Computed values

Ti2NbVN4 (Cmmm)
functional: r2SCAN
unit cell volume (16 atoms): 153.5 Å³

MnFeGe (P3m1)
functional: r2SCAN
unit cell volume (6 atoms): 80.22 Å³
volume per atom: 13.37 Å³

ω-Hf
functional: r2SCAN
unit cell volume (3 atoms): 66.18 Å³
volume per atom: 22.06 Å³

VCo2 (P-3m1)
functional: MACE-MPA-0 (machine-learned potential)
unit cell volume (Z = 1): 34.49 Å³
volume per atom: 11.50 Å³

PbSiTe3 (P-31m)
functional: BEEF-vdW
unit cell volume (10 atoms): 348.9 Å³
volume per atom: 34.89 Å³

Y3Fe2Si4 (C2/m)
functional: r2SCAN
unit cell volume: 328.5 Å³
number of atoms in the cell: 18

Zr3PtPdNiGa3 (P-62m)
functional: r2SCAN
unit cell volume (18 atoms): 303.8 Å³
volume per atom: 16.88 Å³

MgCd3S4 (P-43m)
functional: r2SCAN
unit cell volume: 197.7 Å³
number of formula units Z: 1
volume per atom: 24.71 Å³

NaLi3Sr2Cd12 (P-6m2)
functional: r2SCAN
unit cell volume: 433.3 Å³
number of atoms in the cell: 18
volume per atom: 24.07 Å³

PtCuAl2 (P-3m1)
functional: PBE
unit cell volume: 66.15 Å³
number of formula units Z: 1

Co3Fe (Pm-3m)
functional: r2SCAN
unit cell volume (Z = 1): 44.19 Å³

SnSi3O8 (C2)
functional: PBEsol
unit cell volume: 374.5 Å³
number of formula units Z: 2

Zn4TaNbN6 (C2)
functional: HISS
unit cell volume: 294.3 Å³
number of atoms in the cell: 24

Hg2Zn3Te5 (Cm)
functional: PBEsol
unit cell volume: 606.3 Å³
number of atoms in the cell: 20
volume per atom: 30.31 Å³

Al3InB2N6 (P1)
functional: PET-OMat-S (machine-learned potential)
unit cell volume: 114.2 Å³
number of formula units Z: 1

InGaSTe (R3m)
functional: r²SCAN+D3(BJ)
unit cell volume (hexagonal axes): 341.5 Å³
number of atoms in the cell: 12